DFT results

| Formula | Space group | Theory | Result |
|---|---|---|---|
| hexagonal ZrAg$_2$ | P6/mmm, No. 191 | r²SCAN | energy above the convex hull 20 meV per atom; E$_{coh}$ 3.87 eV/atom; N(E$_F$) 0.66 per eV per atom; bare linear specific-heat coefficient γ$_b$ 4.68 mJ/(mol K²); mass per unit volume 9.13 g/cm³ |
| cubic MgRhBi | F$\bar{4}$3m, No. 216 | r²SCAN | energy above the convex hull 34 meV per atom; E$_{coh}$ 3.49 eV/atom; N(E$_F$) 0.59 per eV per atom; bare linear specific-heat coefficient γ$_b$ 4.14 mJ/(mol K²); mass per unit volume 8.70 g/cm³; formation enthalpy with spin-orbit coupling -0.295 eV/atom |
| La7Co2Sn3 | Cmmm | r²SCAN | energy above the convex hull 84 meV per atom; E$_{coh}$ 4.40 eV/atom; N(E$_F$) 0.44 per eV per atom; bare linear specific-heat coefficient γ$_b$ 12.5 mJ/(mol K²); mass per unit volume 6.76 g/cm³; formation enthalpy with spin-orbit coupling -0.503 eV/atom |
| tetragonal Sc$_2$GaAl | P4/mmm, No. 123 | r²SCAN | energy above the convex hull 55 meV per atom; E$_{coh}$ 4.17 eV/atom; N(E$_F$) 0.39 per eV per atom; bare linear specific-heat coefficient γ$_b$ 3.72 mJ/(mol K²); mass per unit volume 4.10 g/cm³ |
| tetragonal Ti$_3$PdO | I4/mcm, No. 140 | r²SCAN | energy above the convex hull 20 meV per atom; E$_{coh}$ 5.61 eV/atom; N(E$_F$) 0.67 per eV per atom; bare linear specific-heat coefficient γ$_b$ 7.85 mJ/(mol K²); mass per unit volume 6.47 g/cm³ |
| Ag6AsCl12 | R-3 | r2SCAN+rVV10 | energy above the convex hull 45 meV per atom; E$_{coh}$ 2.64 eV/atom; N(E$_F$) 0.32 per eV per atom; bare linear specific-heat coefficient γ$_b$ 14.2 mJ/(mol K²); mass per unit volume 4.36 g/cm³ |
| monoclinic CaFe$_3$Al$_9$ | C2/m, No. 12 | r²SCAN | energy above the convex hull 1 meV per atom; E$_{coh}$ 3.99 eV/atom; N(E$_F$) 0.34 per eV per atom; bare linear specific-heat coefficient γ$_b$ 10.5 mJ/(mol K²); mass per unit volume 3.77 g/cm³ |
| Hf2Fe3Si4 | Cmce | r²SCAN | energy above the convex hull 30 meV per atom; E$_{coh}$ 5.57 eV/atom; N(E$_F$) 0.40 per eV per atom; bare linear specific-heat coefficient γ$_b$ 8.37 mJ/(mol K²); mass per unit volume 8.76 g/cm³; formation enthalpy with spin-orbit coupling -0.526 eV/atom |